With r2SCAN, we obtain for AuNTi$_2$ (space group No. 63) a partial DOS of Ti 3d states at E$_F$ per eV and Ti atom of 0.54, a partial DOS of Au 5d states at E$_F$ per eV and Au atom of 0.086 and a partial DOS of N 2p states at E$_F$ per eV and N atom of 0.034.

With r2SCAN, we obtain for CaFSbZn (space group No. 129) an energy above the ground-state hull of 44 meV/atom, a cohesion energy of 3.65 eV atom⁻¹, a ρ$_{calc}$ of 5.13 g/cm³ and a heat of formation with spin-orbit effects included of -1.901 eV atom⁻¹.

With r2SCAN, we obtain for CuGaSe$_2$ (copper gallium diselenide) (space group No. 156) a product of resistivity and electron mean free path along the least favourable axis of 204 ×10⁻¹⁶ Ω m².

With PBEsol, we obtain for CoNb$_2$ (space group No. 140) (+1.5% biaxial strain in the (110) plane) a wavenumber of the lowest-lying optical phonon at the Brillouin zone centre (negative if imaginary) of 134.9 cm^-1.

With r2SCAN+rVV10 shifted to the HSE06 gap, we obtain for C$_{24}$H$_{30}$N$_4$O$_6$P$_2$ (space group No. 2) a direct absorption onset at α = 1 μm⁻¹ of 4.00 eV, a calculated absorption onset relative to the band gap of 0.04 eV, a direct absorption onset at α = 10 μm⁻¹ of 4.09 eV, a 589 nm absorption coefficient due to k-conserving transitions of 0.00 per μm and an ideal PCE at 0.5 μm absorber thickness (direct transitions only) of 0.0 %.

With r2SCAN with HSE06 band edges, we obtain for a Si antisite on the Be site in chalcopyrite-type BeP$_2$Si (remark: further charges may be stable) a charge-state transition level (2+/+) referenced to the VBM of 1.53 eV and a charge-state transition level (2+/+) under the CBM of 0.34 eV.

Calculations on Nb2MnAl3 (space group P63/mmc) with r2SCAN yield an EFG V$_{zz}$ (Nb) of 1.35 ×10²¹ V/m², an asymmetry parameter η of the Nb EFG tensor of 0.84, a magnitude of e²qQ/h at the Nb site of 10.4 MHz, a frequency of the uppermost Nb NQR line of 1.63 MHz, an EFG V$_{zz}$ (Mn) of 1.71 ×10²¹ V/m² and an asymmetry parameter η of the Mn EFG tensor of 0.18.

With r2SCAN, we obtain for Ba$_4$InO$_8$Sb (space group No. 65) an energy separation ΔE to the next valence band of 0.03 eV.